First-principles data

compound  symmetry  theory  remark  result
TlSn(SO4)2  R-3, No. 148  r2SCAN  -  total magnetic moment 0.00 μB per formula unit
Sc16Pt7Ge8  Pm, No. 6  r2SCAN  -  magnetic moment 0.83 μB/formula unit
Ti3Au5  P4/mmm, No. 123  BEEF-vdW  -  total magnetic moment per formula unit 2.04 μB
thulium disilicate  C2/m, No. 12  r2SCAN  4f moments left out  total magnetic moment 0.00 μB/formula unit
UO2(ClO4)2  P-1, No. 2  r2SCAN+rVV10  -  net magnetisation 0.00 μB per formula unit
Mn5Ir  P4/mmm, No. 123  PBEsol  doubtful; another spin order may be lower  net magnetisation 1.50 μB per formula unit
SrLaNi2N2  P-4m2, No. 115  HSE06  -  magnetic moment 1.04 μB/formula unit
TaCo2  Fd-3m  vdW-DF-C09  -  net magnetisation 0.50 μB per formula unit
Ni2P  P-62m  B3LYP  -  total spin moment 0.00 μB per formula unit
FeCo2AlC  P4/mmm, No. 123  r2SCAN  other calculations of this phase find no net moment  total spin moment per formula unit 3.95 μB
NaAgBaCrV2O8  P3m1, No. 156  PBEsol  another spin order may be lower  magnetic moment 2.00 μB/formula unit
Fe2Co2NiAl5  R3m, No. 160  r2SCAN  the magnetic order is undecided  magnetic moment 0.00 μB/formula unit
CaNiO3  P63/mmc, No. 194  r2SCAN+U  -  magnetic moment 0.00 μB/formula unit
W3VS6Se2  P3m1, No. 156  PBE  another spin order may be lower  total magnetic moment per formula unit 0.80 μB
Sr3Ga4O9  P-1, No. 2  r2SCAN+rVV10  -  total magnetic moment per formula unit 0.00 μ_B
La2Ru3Ge  R-3m, No. 166  PBEsol  -  total magnetic moment 0.00 μB per formula unit
Cr2IrAu5  I4/mmm  r2SCAN+rVV10  another spin order may be lower  magnetic moment per formula unit 8.11 μB
ThHfTi2O8  I-4, No. 82  r2SCAN  -  magnetic moment per formula unit 0.00 μB
InGaPb2  P4/nmm, No. 129  PBEsol  -  magnetic moment 0.00 μB/formula unit
ZrMn2B2  I4/mmm  LDA  another spin order may be lower  total magnetic moment per formula unit 2.06 μ_B
lithium orthoniobate  I-42m, No. 121  r2SCAN  -  net moment per formula unit 0.00 μB
Zr6CI12  R-3, No. 148  r2SCAN+rVV10  -  net magnetisation 0.00 μB per formula unit
SrNiSi3  I4mm, No. 107  r2SCAN  -  total spin moment per formula unit 0.00 μB
MgScAlO4  P2/m, No. 10  r2SCAN  -  total magnetic moment 0.00 μB per formula unit